Calculated properties

Calculations on YGaTeO6 (P-31c, No. 163) with r2SCAN shifted to the HSE06 gap yield an energy at which direct absorption first reaches 1 per micrometre of 5.63 eV, a calculated onset energy in excess of the band gap Eg of 0.31 eV, an energy at which direct absorption first reaches 10 per micrometre of 6.14 eV, an α_direct at λ = 589 nm of 0.00 per μm and a limiting efficiency of a 0.5-micrometre-thick solar cell based on the direct absorption spectrum of 0.0 %.